{"compound": "triclinic C5H6N2O5", "space_group": "P-1", "method": "evGW0@r2SCAN", "calculated energy gap [eV]": 5.53}
{"compound": "monoclinic Ge2TeS", "space_group": "P21/m", "system": "electron carriers", "method": "r2SCAN + spin-orbit coupling", "remark": "The undoped crystal's own electrons and holes change the coefficient by 10 μV/K or more up to 10¹⁸ per cm³ at 600 K and up to 10¹⁹ at 900 K, and the second set's often at heavier doping and lower temperature too. Those values, of which some even have their sign reversed, hang on the gap, and on giving electrons and holes the same relaxation time. r2SCAN usually makes a gap too narrow. HSE06 gives these bands a gap of 0.83 eV", "Seebeck coefficient S at T = 900 K and doping concentration 1e+19 cm⁻³ [uV/K]": -371, "Seebeck coefficient S at T = 900 K and doping concentration 1e+20 cm⁻³ [uV/K]": -290, "Seebeck coefficient S at T = 900 K and doping concentration 1e+21 cm⁻³ [uV/K]": -153}
{"compound": "La2CoAu", "space_group": "R-3m", "method": "r2SCAN meta-GGA", "DOS at EF [per eV per atom]": 0.41}
{"compound": "cubic Sr2NbWO6", "space_group": "Fm-3m", "method": "r2SCAN+U", "magnetic moment per atom [Bohr magnetons per atom]": 0.00}
{"compound": "cubic Pt3Au", "space_group": "Pm-3m", "method": "r2SCAN meta-GGA", "average Bader volume of Pt [Å³]": 15.9, "average Bader volume of Au [Å³]": 15.4}
{"compound": "triclinic RbGe2VCl8", "space_group": "P-1", "method": "r2SCAN+U+rVV10", "nearest-neighbour bond length d(Ge–Cl) [Å]": 2.25, "nearest-neighbour bond length d(V–Cl) [Å]": 2.36, "nearest-neighbour bond length d(Rb–Cl) [Å]": 3.34}
{"compound": "a-GeAsSe (atomic ratio Ge:As:Se = 30:31:39)", "method": "r2SCAN with HSE06's shift", "remark": "a learned potential made the glass", "n at 1550 nm": 3.279}
{"compound": "monoclinic FeNi7Pd2", "space_group": "P2/m", "method": "r2SCAN meta-GGA", "Fe 3d projected DOS at the Fermi level (states/eV per Fe atom)": 0.33, "Ni 3d projected DOS at the Fermi level (states/eV per Ni atom)": 1.02, "Pd 4d projected DOS at the Fermi level (states/eV per Pd atom)": 0.54}